compound & symmetry & case & functional & remark & E$_{a}$(H$_{2}$O(g) dissociative adsorption, RPBE) [eV] \\
\hline
ordered Hf$_{0.5}$Zr$_{0.5}$Ru & Fm$\bar{3}$m, cubic & (110) surface & RPBE & on (110), with the saddle 0.23 eV below the gas & 0.00 \\